r2SCAN gives Cu2 S2 Sr1 (Fddd) a Cu 3d orbital occupancy per atom of 9.8, an occupied Cu 3d band center relative to the valence band maximum of -2.30 eV, a S 3p orbital occupancy per atom of 5.2 and an occupied S 3p band center relative to the valence band maximum of -4.17 eV.

r2SCAN predicts that Pt1 Sc2 Zn1 (P4/mmm) has a Sc 3d orbital occupancy per atom of 2.0, an EF-referenced center of mass of the occupied Sc 3d partial DOS of -2.24 eV, a Pt 5d orbital occupancy per atom of 9.0, an EF-referenced center of mass of the occupied Pt 5d partial DOS of -3.82 eV, a Zn 3d orbital occupancy per atom of 9.9 and an EF-referenced center of mass of the occupied Zn 3d partial DOS of -7.27 eV.

r2SCAN gives Mg1 Ru6 V5 (Immm) a V 3d orbital occupancy per atom of 3.8, an EF-referenced center of mass of the occupied V 3d partial DOS of -2.82 eV, a Ru 4d orbital occupancy per atom of 7.4 and an EF-referenced center of mass of the occupied Ru 4d partial DOS of -3.39 eV.

r2SCAN gives Ba1 Mg5 Pd2 (Immm) a Ba 5p orbital occupancy per atom of 6.0, an EF-referenced center of mass of the occupied Ba 5p partial DOS of -13.88 eV, a Pd 4d orbital occupancy per atom of 9.7 and an EF-referenced center of mass of the occupied Pd 4d partial DOS of -3.22 eV.

r²SCAN+rVV10 gives Ag2 Mn1 Sn1 Te4 (I4̄2m) a Sn 5p orbital occupancy per atom of 2.2, a Te 5s orbital occupancy per atom of 1.8, an occupied Te 5s band center relative to the valence band maximum of -11.36 eV, a Te 5p orbital occupancy per atom of 4.6 and an occupied Te 5p band center relative to the valence band maximum of -2.71 eV.

r2SCAN predicts that Ba1 Ce1 N6 W2 (Amm2) has a Ba 5p orbital occupancy per atom of 5.9, an occupied Ba 5p band center relative to the valence band maximum of -11.68 eV, a Ce 5d orbital occupancy per atom of 1.5, an occupied Ce 5d band center relative to the valence band maximum of -3.47 eV, a Ce 4f orbital occupancy per atom of 1.0 and an occupied Ce 4f band center relative to the valence band maximum of -1.53 eV.

r2SCAN gives Ir3 Ni1 (I4/mmm) a Ni 3d orbital occupancy per atom of 8.7, an EF-referenced center of mass of the occupied Ni 3d partial DOS of -2.25 eV, an Ir 5d orbital occupancy per atom of 7.9 and an EF-referenced center of mass of the occupied Ir 5d partial DOS of -3.76 eV.

r²SCAN+rVV10 gives CsRb2KBr4 (P2/m) a Cs 5p orbital occupancy per atom of 6.0, an occupied Cs 5p band center relative to the valence band maximum of -6.15 eV, a Rb 4p orbital occupancy per atom of 6.0, an occupied Rb 4p band center relative to the valence band maximum of -8.77 eV, a K 3p orbital occupancy per atom of 6.0 and an occupied K 3p band center relative to the valence band maximum of -11.69 eV.

r2SCAN gives Ni6 Si1 Zn5 (Immm) a Ni 3d orbital occupancy per atom of 9.0, an EF-referenced center of mass of the occupied Ni 3d partial DOS of -2.10 eV, a Zn 3d orbital occupancy per atom of 10, an EF-referenced center of mass of the occupied Zn 3d partial DOS of -7.64 eV, a Si 3p orbital occupancy per atom of 3.4 and an EF-referenced center of mass of the occupied Si 3p partial DOS of -5.01 eV.

r2SCAN gives Cr2 H6 K1 O14 Sc3 (R3̄m) a K 3p orbital occupancy per atom of 6.0, an occupied K 3p band center relative to the valence band maximum of -10.50 eV, a Sc 3d orbital occupancy per atom of 1.1, an occupied Sc 3d band center relative to the valence band maximum of -2.49 eV, a Cr 3d orbital occupancy per atom of 3.9 and an occupied Cr 3d band center relative to the valence band maximum of -3.63 eV.

r2SCAN predicts that Ag2 Ba1 Ga5 (Immm) has a Ga 4p orbital occupancy per atom of 2.2 and an EF-referenced center of mass of the occupied Ga 4p partial DOS of -3.32 eV.

r²SCAN+U predicts that Ni3Mn2W(PO4)6 (P1) has a Ni 3d orbital occupancy per atom of 8.1, an occupied Ni 3d band center relative to the valence band maximum of -2.47 eV, a Mn 3d orbital occupancy per atom of 5.0, an occupied Mn 3d band center relative to the valence band maximum of -2.95 eV, a W 5d orbital occupancy per atom of 3.0 and an occupied W 5d band center relative to the valence band maximum of -6.20 eV.

r²SCAN+U gives BiCoPaO5 (C2/c) a Pa 6d orbital occupancy per atom of 1.6, an occupied Pa 6d band center relative to the valence band maximum of -3.77 eV, a Pa 5f orbital occupancy per atom of 1.5, an occupied Pa 5f band center relative to the valence band maximum of -2.23 eV, an O 2p orbital occupancy per atom of 4.8 and an occupied O 2p band center relative to the valence band maximum of -2.79 eV.

r2SCAN predicts that Cu1 Gd3 S7 Si1 (P6₃) has a Gd 5d orbital occupancy per atom of 1.8, a Gd 4f orbital occupancy per atom of 7.1, an occupied Gd 4f band center relative to the valence band maximum of -4.78 eV, a Cu 3d orbital occupancy per atom of 9.7, an occupied Cu 3d band center relative to the valence band maximum of -1.76 eV and a Si 3p orbital occupancy per atom of 2.2.

r²SCAN+U predicts that Ce1 K1 O4 Ti1 (P4/nmm) has a Ti 3d orbital occupancy per atom of 2.0, an occupied Ti 3d band center relative to the valence band maximum of -5.60 eV, an O 2p orbital occupancy per atom of 4.9 and an occupied O 2p band center relative to the valence band maximum of -4.60 eV.

r2SCAN predicts that NiAs-type iron mononitride has a Fe 3d orbital occupancy per atom of 6.2, an EF-referenced center of mass of the occupied Fe 3d partial DOS of -3.94 eV, a N 2p orbital occupancy per atom of 4.3 and an EF-referenced center of mass of the occupied N 2p partial DOS of -5.16 eV.